Computed values

- rubidium trimolybdate (Rb2Mo3O10) (space group No. 15), (221)-oriented surface: r²SCAN (remark: perhaps lowered by a distortion) surface energy γ 0.25 J m-2
- rhodium (Rh) (space group No. 166), (0001)-oriented surface, 13.1 Å thick: MEAM (force field) surface energy γ 2.52 J m-2
- Ta4N5 (tantalum nitride) (space group No. 87), (001)-oriented surface: GGA-PBEsol surface energy γ 1.60 J m-2
- La4PdO7 (lanthanum palladium oxide) (space group No. 12), (20-1)-oriented surface, top layer O, then La: r²SCAN surface energy γ 0.74 J m-2
- (SF6)(SeF6)7(02-21) surface (space group No. 148): r2SCAN+rVV10 surface energy γ 0.12 J m-2
- BaMg2F6 (barium magnesium fluoride) (space group No. 62), (010)-oriented surface: r²SCAN surface energy γ 0.64 J m-2
- Cd4ZnBe3S8 (cadmium zinc beryllium sulfide) (space group No. 81), (110)-oriented surface: r2SCAN+rVV10 surface energy γ 0.67 J m-2
- thortveitite-type lutetium pyrosilicate(111) surface: r2SCAN+rVV10 surface energy γ 1.56 J m-2
- SrBiMnFeO6(2-1-13) surface (space group No. 146): r2SCAN+U (remark: may be polar) surface energy γ 1.21 J m-2
- Pd6Te (space group R-3m), (01-12) surface, ending in Pd over Pd, Pd and Te: r²SCAN surface energy γ 1.17 J m-2
- Ba2InMoO6 (space group I4/mmm), (101) surface, ending in half a plane of In over BaO3: r2SCAN+U surface energy γ 0.67 J m-2
- Li12Mo6O23Se (space group P1), (010) surface: r²SCAN (remark: perhaps lowered by a distortion) surface energy γ 0.43 J m-2
- Rh5Cu (space group C2/m), (010) surface, 5.6 Å film: r2SCAN+D3(BJ)-ATM surface energy γ 2.69 J m-2
- LaY2Ag3F12 (space group P3), (11-21) surface: r²SCAN surface energy γ 0.65 J m-2
- P4S6 (space group P21/c), (101) surface: r2SCAN+rVV10 surface energy γ 0.16 J m-2
- Mg-Pt-Ga compound Mg3Pt17Ga4 (space group No. 139), (001)-oriented surface: r²SCAN surface energy γ 1.30 J m-2